Computed values

Co5Mn2Pt in P4mm was studied in PET-OMat-S (machine-learned potential), where its softest optical mode frequency at q = 0 (negative if unstable) equals 71.74 cm^-1. Within r2SCAN+rVV10, P63/mcm Ti5Si3(10-10) on P-4m2 InGaAs2(100) [zincblende (110)] is found to have a shortest film–substrate distance of 2.52 Å and an interface dipole Δ of -0.51 eV.